First-principles data

Boltzmann equation in r²SCAN, with Ge's mass set to 118.7 gives chalcopyrite magnesium germanium phosphide (temperature: 300, grain: 20, mass of: Ge, mass: 118.7) a directionally averaged κL at 300 K from the r2SCAN phonon BTE with one element's mass altered of 19.94 W/mK, a phonon thermal conductivity κph in the highest-κ direction at 300 K, from the Boltzmann equation with r2SCAN and a modified mass for one element of 22.16 W/mK, a minimum over directions of the lattice thermal conductivity κl at 300 K from r2SCAN Boltzmann transport with mass substitution on one element of 18.83 W/mK, a κ_lat anisotropy ratio (max/min) at 300 K from the r2SCAN phonon BTE with mass substitution on a single element of 1.18, an isotopically pure average lattice thermal conductivity at 300 K (r2SCAN, BTE, one element's mass changed) of 21.69 W/mK and a mean relative phonon linewidth at 300 K (BTE, r2SCAN, one element's mass changed) of 0.70 %.